Calculated properties

compound & space group & theory & current spin polarisation P [%] \\
\hline
TiU2K3S6 & C2/m & r2SCAN & 100 \\
Li2Cs3F6 & I4/mmm & r2SCAN & -100 \\